Calculated properties

| Crystal | Space group | Theory | Softest optical mode frequency at q = 0 (negative if unstable) [1/cm] | one-third of the trace of the high-frequency dielectric tensor | Zero-frequency electronic refractive index (directional average) | Linear birefringence (e-ray index minus o-ray index) |
|---|---|---|---|---|---|---|
| tetragonal BiCs2OF5 | I4mm | r²SCAN | 40.55 | 2.221 | 1.490 | 0.034 |